Calculated properties

Bi12TiO20 [I23], on the r2SCAN structure by G0W0@PBE => calculated band gap 3.50 eV; vs observed: band gap = 3.1 eV (sillenite, single crystal)